Computed values

formula; symmetry; theory; result
Mo2RuIr5Al4; I4/mmm; PET-MAD-S 1.6 (machine-learned potential); "cell volume V 333.9 Å³; number of atoms in the cell 24"
CdPbSb2P12; Pnma; r2SCAN; "volume of the unit cell 1562 Å³; number of atoms in the cell 64"
CrNiF6; R-3; r2SCAN; "volume of the unit cell (hexagonal axes) 273.8 Å³; number of formula units Z 3"
Zr4RuRh; P4/mmm; r2SCAN; "volume of the unit cell 114.8 Å³; number of formula units Z 1"